DFT results

When Au$_3$InSn [Pmmn, orthorhombic] is calculated with r²SCAN, the bare intraband plasma frequency ħω_p is 6.36 eV, the smallest principal Drude plasma energy ħω_p is 5.97 eV, the energy of the lowest-lying plasmon is 9.83 eV, the plasmonic quality factor −ε$_1$/ε$_2$ at 633 nm is 1.2, the solar energy absorption of an opaque layer is 22 % and the daylight transmittance of a 10 nm film is 23 %. We ran r²SCAN on HfCu [P4/nmm, tetragonal] and found that its bare intraband plasma frequency ħω_p is 4.87 eV, its smallest principal Drude plasma energy ħω_p is 3.81 eV, its energy of the lowest-lying plasmon is 13.26 eV, its solar energy absorption of an opaque layer is 45 %, its daylight transmittance of a 10 nm film is 18 % and its hyperbolic window width is 0.00 eV. We ran r²SCAN on CaMg$_2$In$_2$ [I4/mmm, tetragonal] and found that its bare intraband plasma frequency ħω_p is 5.18 eV, its smallest principal Drude plasma energy ħω_p is 3.85 eV, its energy of the lowest-lying plasmon is 11.25 eV, its plasmonic quality factor −ε$_1$/ε$_2$ at 633 nm is 0.79, its solar energy absorption of an opaque layer is 38 % and its daylight transmittance of a 10 nm film is 30 %. We ran r²SCAN on Zr$_2$Ni [C2/m, monoclinic] and found that its bare intraband plasma frequency ħω_p is 3.22 eV, its smallest principal Drude plasma energy ħω_p is 2.65 eV, its energy of the lowest-lying plasmon is 16.19 eV, its plasmonic quality factor −ε$_1$/ε$_2$ at 633 nm is 0.10, its solar energy absorption of an opaque layer is 39 % and its daylight transmittance of a 10 nm film is 18 %. We ran r²SCAN on Rh$_2$CuSi [Fm-3m, cubic] and found that its bare intraband plasma frequency ħω_p is 5.49 eV, its energy of the lowest-lying plasmon is 20.06 eV, its plasmonic quality factor −ε$_1$/ε$_2$ at 633 nm is 0.01, its solar energy absorption of an opaque layer is 42 %, its daylight transmittance of a 10 nm film is 24 % and its average interband ε₂ between 800 and 2500 nm is 22. We ran r²SCAN on Y$_2$AuGe [P2$_1$/m, monoclinic] and found that its bare intraband plasma frequency ħω_p is 3.14 eV, its smallest principal Drude plasma energy ħω_p is 2.02 eV, its energy of the lowest-lying plasmon is 13.69 eV, its solar energy absorption of an opaque layer is 50 %, its daylight transmittance of a 10 nm film is 30 % and its hyperbolic window width is 0.09 eV. When Au$_2$Ga [Cmc2$_1$, orthorhombic] is calculated with r²SCAN, the bare intraband plasma frequency ħω_p is 4.20 eV, the smallest principal Drude plasma energy ħω_p is 3.89 eV, the plasmonic quality factor −ε$_1$/ε$_2$ at 633 nm is 0.71, the solar energy absorption of an opaque layer is 26 %, the daylight transmittance of a 10 nm film is 15 % and the hyperbolic window width is 0.00 eV. When SrNi$_4$As$_3$ [P4/mmm, tetragonal] is calculated with r²SCAN, the bare intraband plasma frequency ħω_p is 4.25 eV, the smallest principal Drude plasma energy ħω_p is 1.90 eV, the energy of the lowest-lying plasmon is 15.91 eV, the plasmonic quality factor −ε$_1$/ε$_2$ at 633 nm is 0.70, the solar energy absorption of an opaque layer is 40 % and the daylight transmittance of a 10 nm film is 46 %. We ran r²SCAN on SrMg$_6$Sn$_6$ [Immm, orthorhombic] and found that its bare intraband plasma frequency ħω_p is 3.94 eV, its smallest principal Drude plasma energy ħω_p is 3.13 eV, its energy of the lowest-lying plasmon is 12.68 eV, its plasmonic quality factor −ε$_1$/ε$_2$ at 633 nm is 0.05, its solar energy absorption of an opaque layer is 34 % and its daylight transmittance of a 10 nm film is 13 %. We ran r²SCAN on Sc$_4$Ga$_2$Al$_5$ [P2/m, monoclinic] and found that its bare intraband plasma frequency ħω_p is 3.59 eV, its smallest principal Drude plasma energy ħω_p is 3.09 eV, its energy of the lowest-lying plasmon is 14.78 eV, its solar energy absorption of an opaque layer is 42 %, its daylight transmittance of a 10 nm film is 22 % and its hyperbolic window width is 0.00 eV. When BaPt2In [P63/mmc] is calculated with r²SCAN, the bare intraband plasma frequency ħω_p is 4.52 eV, the smallest principal Drude plasma energy ħω_p is 2.00 eV, the energy of the lowest-lying plasmon is 9.83 eV, the plasmonic quality factor −ε$_1$/ε$_2$ at 633 nm is 0.42 and the solar energy absorption of an opaque layer is 42 %. We ran r²SCAN on MgRuGe2 [Cmcm] and found that its bare intraband plasma frequency ħω_p is 2.63 eV, its smallest principal Drude plasma energy ħω_p is 2.37 eV, its energy of the lowest-lying plasmon is 18.50 eV, its solar energy absorption of an opaque layer is 50 %, its daylight transmittance of a 10 nm film is 23 % and its hyperbolic window width is 0.00 eV. When VCuSb [I4/mmm, tetragonal] is calculated with r²SCAN, the bare intraband plasma frequency ħω_p is 4.33 eV, the smallest principal Drude plasma energy ħω_p is 2.47 eV, the energy of the lowest-lying plasmon is 16.54 eV, the solar energy absorption of an opaque layer is 47 %, the daylight transmittance of a 10 nm film is 27 % and the hyperbolic window width is 0.00 eV. When Pd$_{14}$GaAl [P4/mmm, tetragonal] is calculated with r²SCAN, the bare intraband plasma frequency ħω_p is 4.91 eV, the smallest principal Drude plasma energy ħω_p is 4.50 eV, the plasmonic quality factor −ε$_1$/ε$_2$ at 633 nm is 0.69, the solar energy absorption of an opaque layer is 30 %, the daylight transmittance of a 10 nm film is 25 % and the hyperbolic window width is 0.00 eV. We ran r²SCAN on CuAuSb [P4/nmm] and found that its bare intraband plasma frequency ħω_p is 7.18 eV, its smallest principal Drude plasma energy ħω_p is 6.73 eV, its energy of the lowest-lying plasmon is 13.79 eV, its plasmonic quality factor −ε$_1$/ε$_2$ at 633 nm is 0.51, its solar energy absorption of an opaque layer is 29 % and its daylight transmittance of a 10 nm film is 17 %. When A15 V$_3$Pd is calculated with r²SCAN, the bare intraband plasma frequency ħω_p is 2.46 eV, the energy of the lowest-lying plasmon is 10.50 eV, the plasmonic quality factor −ε$_1$/ε$_2$ at 633 nm is 0.31, the solar energy absorption of an opaque layer is 33 %, the daylight transmittance of a 10 nm film is 13 % and the average interband ε₂ between 800 and 2500 nm is 67. We ran r²SCAN on Nb$_5$Ni$_4$As$_4$ [I4/m, tetragonal] and found that its bare intraband plasma frequency ħω_p is 2.25 eV, its smallest principal Drude plasma energy ħω_p is 2.19 eV, its energy of the lowest-lying plasmon is 21.24 eV, its solar energy absorption of an opaque layer is 44 %, its daylight transmittance of a 10 nm film is 21 % and its hyperbolic window width is 0.00 eV. We ran r²SCAN on LaRhIr2Al4 [R-3m] and found that its bare intraband plasma frequency ħω_p is 4.16 eV, its smallest principal Drude plasma energy ħω_p is 2.24 eV, its energy of the lowest-lying plasmon is 16.35 eV, its solar energy absorption of an opaque layer is 44 %, its daylight transmittance of a 10 nm film is 28 % and its hyperbolic window width is 0.00 eV. We ran r²SCAN on Zr$_6$Bi$_2$Sb [P-62m, hexagonal] and found that its bare intraband plasma frequency ħω_p is 2.06 eV, its smallest principal Drude plasma energy ħω_p is 1.94 eV, its energy of the lowest-lying plasmon is 16.71 eV, its plasmonic quality factor −ε$_1$/ε$_2$ at 633 nm is 0.26, its solar energy absorption of an opaque layer is 45 % and its daylight transmittance of a 10 nm film is 31 %. We ran r²SCAN on MgRh$_2$Ga$_2$ [P4/mbm, tetragonal] and found that its bare intraband plasma frequency ħω_p is 4.95 eV, its smallest principal Drude plasma energy ħω_p is 4.73 eV, its plasmonic quality factor −ε$_1$/ε$_2$ at 633 nm is 0.07, its solar energy absorption of an opaque layer is 46 % and its daylight transmittance of a 10 nm film is 30 %. We ran r²SCAN on V$_5$WMo$_4$ [P4/mmm, tetragonal] and found that its bare intraband plasma frequency ħω_p is 7.48 eV, its smallest principal Drude plasma energy ħω_p is 7.04 eV, its energy of the lowest-lying plasmon is 11.33 eV, its plasmonic quality factor −ε$_1$/ε$_2$ at 633 nm is 0.02, its solar energy absorption of an opaque layer is 33 % and its daylight transmittance of a 10 nm film is 15 %. We ran r²SCAN on ScAu [Pm-3m, cubic] and found that its bare intraband plasma frequency ħω_p is 5.91 eV, its energy of the lowest-lying plasmon is 11.99 eV, its plasmonic quality factor −ε$_1$/ε$_2$ at 633 nm is 0.53, its solar energy absorption of an opaque layer is 41 %, its daylight transmittance of a 10 nm film is 61 % and its average interband ε₂ between 800 and 2500 nm is 17. We ran r²SCAN on PrRuSn [Pnma, orthorhombic] and found that its bare intraband plasma frequency ħω_p is 2.60 eV, its smallest principal Drude plasma energy ħω_p is 1.91 eV, its energy of the lowest-lying plasmon is 14.67 eV, its solar energy absorption of an opaque layer is 48 %, its daylight transmittance of a 10 nm film is 26 % and its hyperbolic window width is 0.00 eV. When TaNb2Ge6 [C222] is calculated with r²SCAN, the bare intraband plasma frequency ħω_p is 3.54 eV, the smallest principal Drude plasma energy ħω_p is 3.35 eV, the energy of the lowest-lying plasmon is 19.48 eV, the solar energy absorption of an opaque layer is 45 %, the daylight transmittance of a 10 nm film is 12 % and the hyperbolic window width is 0.00 eV.